HgCdHf2O6 (space group R3, no. 146) was studied in HSE06, where its ΔH_f equals -2.38 eV atom⁻¹. Within r2SCAN+rVV10, La6Ge2SeS3 (space group C2/m, no. 12) is found to have a ΔH_f of -1.97 eV atom⁻¹. Y2Ru3Si5 (space group P4/mnc) was studied in r2SCAN, where its ΔH_f equals -0.90 eV atom⁻¹. W3O7(PO4) (space group P2_12_12_1, no. 19) was studied in r2SCAN+U, where its ΔH_f equals -2.27 eV atom⁻¹.